Simulation summary

HfYB4 (space group Pmmm) was studied in PET-OMAD-S (machine-learned potential), where its volume of the unit cell equals 64.24 Å³, its number of atoms in the cell equals 6 and its volume per atom equals 10.71 Å³.

monoclinic Rb4CuAgP2 (space group Cm, No. 8) was studied in GGA-PBEsol, where its volume of the conventional unit cell (Z = 6) equals 1405 Å³.

trigonal RaRu2O6 (space group P-31m, No. 162) was studied in r2SCAN meta-GGA, where its volume of the unit cell (Z = 1) equals 139.4 Å³.

Within GGA-PBE, orthorhombic TiSi2O6 (space group C222, No. 21) is found to have a unit cell volume of 287.5 Å³ and a number of formula units Z of 2.

Within r2SCAN meta-GGA, MgZrO3 (space group R-3) is found to have a unit cell volume (hexagonal axes, 30 atoms) of 348.3 Å³.

Within r2SCAN meta-GGA, monoclinic Fe2Ni3Pt2 (space group C2/m, No. 12) is found to have a cell volume of 174.9 Å³ and a number of formula units Z of 2.

Within PET-MAD-S 1.6 (machine-learned potential), tetragonal Rb2NaLaF6 (space group I4/m, No. 87) is found to have a unit cell volume of 371.7 Å³, a number of formula units Z of 2 and a volume per atom of 18.58 Å³.

cubic Mg2AlNbO6 (space group Fm-3m, No. 225) was studied in r2SCAN meta-GGA, where its conventional cell volume equals 431.8 Å³, its number of atoms in the cell equals 40 and its volume per atom equals 10.80 Å³.